{"compound": "C34H44", "space_group": "No. 2", "system": "at 3 GPa", "method": "evGW0@r2SCAN", "computed band gap [eV]": 3.1}
{"compound": "MnWO3Cl2", "space_group": "Cmcm", "method": "hybrid DFT (HSE06)", "computed band gap [eV]": 3.4}